Computed values

PBEsol run on monoclinic WTiNb2O8 (#8) finished: atomic volume = 12.6 A^3/atom
r²SCAN+rVV10 run on rhombohedral Rb4CdSb2 (#166) finished: atomic volume = 48.7 A^3/atom
r2SCAN run on hexagonal HfTa2 (#194) finished: atomic volume = 19.7 A^3/atom
r2SCAN run on Zn5Al2 (P4/mbm) finished: atomic volume = 15.9 A^3/atom